Computed values

Formula & Symmetry & System & Method & Remark & Result \\
\hline
Ga$_2$Ti$_2$O$_7$ & C2/m & compare: mixture & BEEF-vdW & - & BEEF-vdW formation energy -2.457 eV per atom; BEEF-vdW ensemble spread in E$_{form}$ 0.225 eV per atom; spread of ΔE = E − E(competing-phase mixture) 7 meV per atom; fraction of the ensemble in which it is lower in energy than the mixture of competing phases 0.00 % \\
Na2MnGa2O6 & C2/m & - & HSE06 & - & calculated min. direct gap 4.37 eV \\
Y$_2$Mo$_3$Si$_4$ & P2$_1$/c & partner: Cu(111), face: (1 0 0) & a learned potential, on a structure that it relaxed and DFT didn't & - & work of adhesion to Cu(111) from a machine-learning potential (structure relaxed with the potential, not with DFT) 2.81 J/m^2; wetting ratio with the copper (111) surface predicted by a machine-learning force field on a geometry optimised by that force field and not by DFT 0.79; interfacial energy γ$_{int}$ against Cu(111) computed and optimized with a machine learning interatomic potential without DFT optimization 0.90 J/m^2 \\
Zn0.125Mg0.875Se/MgS0.4375Se0.5625 on InP(001) & - & - & HSE06 + SOC & - & conduction band step from Zn$_{0.125}$Mg$_{0.875}$Se to MgS$_{0.4375}$Se$_{0.5625}$ 0.163 eV; valence band step from MgS$_{0.4375}$Se$_{0.5625}$ to Zn$_{0.125}$Mg$_{0.875}$Se 0.270 eV; calculated energy gap of Zn$_{0.125}$Mg$_{0.875}$Se 3.296 eV; calculated energy gap of MgS$_{0.4375}$Se$_{0.5625}$ 3.729 eV \\
TiCu & Pmma & - & PET-OMat-S (machine-learned potential) & doubtful: it relaxed to a cell whose proportions differ from the given one's by over 8%; without LO-TO splitting & maximum zone-center phonon frequency (no LO-TO splitting) 257 cm⁻¹ \\
Ta$_8$Nb$_3$ & C2/m & - & r2SCAN & - & stiffness matrix element C$_{11}$ 276 GPa; stiffness matrix element C$_{12}$ 156 GPa; stiffness matrix element C$_{13}$ 154 GPa; stiffness matrix element C$_{22}$ 272 GPa; stiffness matrix element C$_{23}$ 159 GPa; stiffness matrix element C$_{33}$ 272 GPa \\
Ag$_2$CdSnSeS$_3$ & Cm & - & HSE06 + SOC & - & thermoelectric power of the undoped crystal at 600 K with density-of-states scattering -948 μV K⁻¹; thermoelectric power of the undoped crystal at 900 K with density-of-states scattering -626 μV K⁻¹ \\
Ca$_2$TeO$_5$ & C2/c & - & r2SCAN & without LO-TO splitting & maximum zone-center phonon frequency (no LO-TO splitting) 775 cm⁻¹ \\
Sr$_2$Zn$_2$Si & C2/m & - & r2SCAN & - & cell volume per atom 27 A^3/atom \\
MgTi$_2$CoIr$_2$Al$_2$ & P-4m2 & - & r2SCAN & - & largest sphere-integrated spin magnetisation 1.55 Bohr magnetons \\
TaCo & Pm-3m & - & r2SCAN & not the ground state & cell volume per atom 14 A^3/atom \\
Ba$_8$CaAu$_4$ & C2/m & - & r2SCAN & - & μ$_{0M}$ 0.013 T; P(E$_F$) 8 % \\
AlBN$_2$ & Pmc2$_1$ & biaxial ε$_∥$ = +1%, (001) plane & PBEsol & - & strain energy 2.733 meV per atom; mean in-plane stress σ$_∥$ (positive = tensile) 5.453 GPa \\
ErAgGe & P-62m & - & r2SCAN & - & N_5d(E$_F$) of Er in states/(eV·Er atom) 0.19; N_4d(E$_F$) of Ag in states/(eV·Ag atom) 0.015; N_4s(E$_F$) of Ge in states/(eV·Ge atom) 0.002; N_4p(E$_F$) of Ge in states/(eV·Ge atom) 0.069 \\
LaCoIn2Te & P4/mmm & - & r2SCAN+rVV10 & - & calculated electronic band gap 0.0 eV \\
Tl$_2$PbCl$_8$ & C2/m & - & r2SCAN+rVV10 & - & EFG V$_{zz}$ (Tl) -31.8 ×10²¹ V/m²; thallium electric field gradient (EFG) asymmetry parameter 0.27; EFG V$_{zz}$ (Pb) 15.3 ×10²¹ V/m²; lead electric field gradient (EFG) asymmetry parameter 0.62 \\
Mn7SiO16 & Immm & - & r2SCAN+U & - & spin-spiral energy gain over the lowest collinear state 1.7 meV per magnetic atom; turn angle per unit length of the magnetic spiral 230 ° per nm; spin-spiral period length 2π/q 16 Å \\
ordered BaS$_{0.25}$Se$_{0.75}$ & P4/mmm & lattice parameters set to Sr$_4$SSe$_3$ values & SCAN & - & calculated lowest direct bandgap 1.987 eV \\
YRhInAl$_4$ & P4/mmm & - & r2SCAN & - & cell volume per atom 19 A^3/atom \\
ordered ZnTe$_{0.5}$Se$_{0.5}$ & Cm & antisite Se on the Zn sublattice, on the 2a site, fractional coordinates 0.24, 0, 0.75 & r2SCAN+rVV10 with HSE06 band edges & - & (+/0) donor level above the valence band 0.39 eV; (+/0) donor level below the conduction band 1.72 eV; (0/−) acceptor level above the valence band 1.41 eV; (0/−) acceptor level below the conduction band 0.70 eV; (−/2−) double acceptor level above the valence band 1.41 eV; (−/2−) double acceptor level below the conduction band 0.69 eV \\
Cs3BiAs6Se12 & P-3 & - & LDA & doubtful: it includes the strain energy of another functional's geometry & formation energy from the elements -0.4 eV per atom \\
ordered In$_{0.5}$Ga$_{0.5}$S & P2$_1$/m & biaxial ε$_∥$ = +1.6%, (010) plane & HSE06 & - & minimum optical phonon frequency ω$_{min}$ at the Γ point (imaginary modes negative) 36.76 cm⁻¹ \\
C$_{30}$H$_{24}$Cl$_2$N$_8$O$_2$ & P-1 & - & r2SCAN+rVV10 & - & n(C 2p) per atom summed over filled states 2.8; centroid of the occupied C 2p PDOS (E$_{VBM}$ = 0) -4.94 eV; n(H 1s) per atom summed over filled states 0.7; centroid of the occupied H 1s PDOS (E$_{VBM}$ = 0) -6.05 eV; n(O 2p) per atom summed over filled states 4.5; centroid of the occupied O 2p PDOS (E$_{VBM}$ = 0) -4.46 eV \\
CsRb$_2$Mo$_3$F$_{12}$ & R-3m & - & HSE06 & - & calculated electronic band gap 3.6 eV \\
CsLiAgF$_6$ & P-31c & - & PET-MAD-S 1.6 (machine-learned potential) & - & minimum optical phonon frequency ω$_{min}$ at the Γ point (imaginary modes negative) -174.6 cm⁻¹ \\
EuVO4 & I41/amd & - & B3LYP & - & cell volume per atom 14 A^3/atom \\
C$_6$H$_{18}$N$_2$O$_{10}$Te$_2$V$_2$ & P2$_1$/c & - & r2SCAN+U+rVV10 & - & EFG V$_{zz}$ (N) -2.90 ×10²¹ V/m²; nitrogen electric field gradient (EFG) asymmetry parameter 0.26; magnitude of the N quadrupole coupling constant 1.43 MHz; highest nuclear quadrupole resonance frequency of nitrogen 1.17 MHz; EFG V$_{zz}$ (V) 5.99 ×10²¹ V/m²; vanadium electric field gradient (EFG) asymmetry parameter 0.57 \\
MoZn$_3$ & P4/mmm & - & HSE06 & without LO-TO splitting & maximum zone-center phonon frequency (no LO-TO splitting) 230 cm⁻¹ \\
Y$_2$MgBi & P4/mmm & - & r2SCAN+rVV10 & - & largest sphere-integrated spin magnetisation 0.28 Bohr magnetons \\
Mg$_2$MnPuO$_6$ & R3 & - & r2SCAN+U & - & average net Bader charge per Mg atom 1.75 e; average net Bader charge per Mn atom 2.01 e; average net Bader charge per Pu atom 2.43 e; average net Bader charge per O atom -1.32 e \\
monoclinic HfO$_2$ & - & Ba-on-Hf substitution neighboring a Sc-on-Hf substitution & HSE06 & the host may rearrange around Ba_Hf–Sc_Hf(-1); the host may rearrange around Ba_Hf(0) & pairing energy (Ba$_\text{Hf}$[0] + Sc$_\text{Hf}$[−] ⇌ (Ba$_\text{Hf}$–Sc$_\text{Hf}$)[−], positive if bound) 0.86 eV \\
Sc$_3$WB$_7$ & Cmcm & - & r2SCAN & - & D(E$_F$) with spin-orbit interaction 0.11 per eV per atom; E$_{coh}$ (SOC) 6.50 eV per atom \\